DFT results

Al$_2$CoFeIr$_2$V$_2$ (P$\bar{4}$m2) / DFT-r2SCAN / first-neighbor distance r(Co–Al): 2.55 angstrom / first-neighbor distance r(Ir–Al): 2.55 angstrom / first-neighbor distance r(V–Fe): 2.55 angstrom / first-neighbor distance r(V–Ir): 2.55 angstrom
BaCoCrP$_2$ (I$\bar{4}$m2) / DFT-r2SCAN / first-neighbor distance r(Co–P): 2.30 angstrom / first-neighbor distance r(Cr–P): 2.30 angstrom / first-neighbor distance r(Ba–P): 3.38 angstrom
Cl$_6$GaPuRb$_2$ (P2$_1$/c) / r²SCAN+U / first-neighbor distance r(Pu–Cl): 2.72 angstrom / first-neighbor distance r(Ga–Cl): 2.95 angstrom / first-neighbor distance r(Rb–Cl): 3.30 angstrom
CrMg$_3$Pt$_{12}$ (P4/mmm) / DFT-r2SCAN / first-neighbor distance r(Cr–Pt): 2.74 angstrom / Pt–Pt nearest-neighbor distance: 2.74 angstrom / first-neighbor distance r(Mg–Pt): 2.76 angstrom
MoS$_6$V$_2$ (C2/m) / r²SCAN+rVV10 / first-neighbor distance r(V–S): 2.27 angstrom / first-neighbor distance r(Mo–S): 2.42 angstrom
O$_8$RhS$_2$Tl (C2/m) / DFT-r2SCAN / first-neighbor distance r(S–O): 1.45 angstrom / first-neighbor distance r(Rh–O): 2.02 angstrom / first-neighbor distance r(Tl–O): 2.97 angstrom
Mn(HF2)2 (Fddd) / r²SCAN+U / first-neighbor distance r(H–F): 1.14 angstrom / first-neighbor distance r(Mn–F): 2.20 angstrom
CuRhS$_2$ (R3m) / DFT-r2SCAN / first-neighbor distance r(Cu–S): 2.17 angstrom / first-neighbor distance r(Rh–S): 2.34 angstrom
potassium dimolybdate (C2/m) / DFT-r2SCAN / first-neighbor distance r(Mo–O): 1.74 angstrom / first-neighbor distance r(K–O): 2.71 angstrom
hexagonal lithium borohydride (P6$_3$mc) / DFT-r2SCAN / first-neighbor distance r(B–H): 1.21 angstrom / first-neighbor distance r(Li–H): 1.88 angstrom
La$_6$PSb$_2$Se$_3$ (C2/m) / r²SCAN+rVV10 / first-neighbor distance r(La–P): 3.00 angstrom / first-neighbor distance r(La–Se): 3.05 angstrom / first-neighbor distance r(La–Sb): 3.17 angstrom
La8Ge3Se5 (R-3m) / r²SCAN+rVV10 / first-neighbor distance r(La–Ge): 3.03 angstrom / first-neighbor distance r(La–Se): 3.08 angstrom
CoFeSb$_2$Ti$_2$ (R3m) / DFT-r2SCAN / first-neighbor distance r(Co–Sb): 2.54 angstrom / first-neighbor distance r(Ti–Co): 2.55 angstrom / first-neighbor distance r(Ti–Fe): 2.56 angstrom
IrLa$_3$Pd$_2$Sn$_3$ (P$\bar{6}$2m) / DFT-r2SCAN / first-neighbor distance r(Ir–Sn): 2.81 angstrom / first-neighbor distance r(Pd–Sn): 2.96 angstrom / first-neighbor distance r(La–Pd): 3.12 angstrom
Ag$_{12}$Au$_3$Ga (P4/mmm) / DFT-r2SCAN / Ag–Ag nearest-neighbor distance: 2.87 angstrom / first-neighbor distance r(Ag–Ga): 2.87 angstrom / first-neighbor distance r(Ag–Au): 2.90 angstrom
Co$_2$Si$_2$Tb (I4/mmm) / DFT-r2SCAN / first-neighbor distance r(Co–Si): 2.25 angstrom / first-neighbor distance r(Tb–Si): 3.01 angstrom
CaF$_4$Pd (P2$_1$/c) / DFT-r2SCAN / first-neighbor distance r(Pd–F): 2.15 angstrom / first-neighbor distance r(Ca–F): 2.24 angstrom
AgCl$_4$Cu (C2/c) / r²SCAN+rVV10 / first-neighbor distance r(Cu–Cl): 2.25 angstrom / first-neighbor distance r(Ag–Cl): 2.43 angstrom
CdK$_2$Te$_4$U (P2/m) / r²SCAN+rVV10 / first-neighbor distance r(Cd–Te): 3.02 angstrom / first-neighbor distance r(U–Te): 3.07 angstrom / first-neighbor distance r(K–Te): 3.42 angstrom
Au$_2$Cs$_5$IO (Immm) / r²SCAN+rVV10 / first-neighbor distance r(Cs–O): 2.84 angstrom / first-neighbor distance r(Cs–Au): 3.49 angstrom / first-neighbor distance r(Cs–I): 4.06 angstrom
CeHg$_2$ (P6/mmm) / DFT-r2SCAN / Hg–Hg nearest-neighbor distance: 2.92 angstrom / first-neighbor distance r(Ce–Hg): 3.38 angstrom
AuSe$_4$Y$_5$ (I4/m) / DFT-r2SCAN / first-neighbor distance r(Y–Au): 2.85 angstrom / first-neighbor distance r(Y–Se): 2.89 angstrom
CuSScSe$_2$Sn (Cmcm) / DFT-r2SCAN / first-neighbor distance r(Cu–S): 2.33 angstrom / first-neighbor distance r(Cu–Se): 2.42 angstrom / first-neighbor distance r(Sc–S): 2.62 angstrom / first-neighbor distance r(Sn–S): 2.95 angstrom
Pb2CuO2Cl2 (I4/mmm) / r²SCAN+U+rVV10 / first-neighbor distance r(Cu–O): 1.99 angstrom / first-neighbor distance r(Pb–O): 2.61 angstrom / first-neighbor distance r(Cu–Cl): 2.85 angstrom